Computed values

HSE06 run on monoclinic ZnFeZr6 (C2/m), neutral Zr vacancy defect (12-fold site), 32-atom supercell, referenced to the pure elements (remark: doubtful: it includes the strain energy of another functional's geometry) finished: defect formation energy = 2.27 eV
r2SCAN run on tetragonal Pd4RhSc5 (P4/mmm), neutral Sc on the Pd site (14-fold site), 40-atom supercell, referenced to the pure elements (remark: doubtful: a label or description may not fit the structure that was computed) finished: defect formation energy = 2.62 eV
PET-OMAD-S (machine-learned potential) run on tetragonal GaCuPd6 (P4/mmm), neutral Cu vacancy defect, 32-atom supercell, referenced to the pure elements finished: defect formation energy = 1.47 eV
r2SCAN run on tetragonal Ga3Au4MgCa2 (P-4m2), neutral Au vacancy defect (site 3 of 3), 30-atom supercell, referenced to the pure elements finished: defect formation energy = 1.70 eV
PBEsol run on monoclinic Ga2In5AsSb6 (Cm), neutral Sb vacancy defect (site 1 of 6), 42-atom supercell, referenced to the pure elements (remark: doubtful) finished: defect formation energy = 1.81 eV
AM05 run on monoclinic Al4In4As3Sb5 (Cm), neutral In interstitial, 32-atom supercell, referenced to the pure elements (remark: doubtful: it includes the strain energy of another functional's geometry) finished: defect formation energy = 2.34 eV
MS0 run on hexagonal BiIn2Ni6Sb (P-6m2), neutral Ni vacancy defect (next to 2 In, 6 Ni and 3 Sb), 30-atom supercell, referenced to the pure elements (remark: doubtful: it includes the strain energy of another functional's geometry) finished: defect formation energy = -0.07 eV
r2SCAN+rVV10 run on beta-mercury sulfide, neutral Hg vacancy defect, at the Hg-rich extreme finished: defect formation energy = 2.19 eV